- rutile SnO2 [P42/mnm], Sb on Sn's site next to Ta on Sn's site: HSE06 net spin moment at charge +2 0 μB
- Ga₂BaSi₂O₈ [C2/c, no. 15]: PBE+D3 formation energy per atom -2.58 eV per atom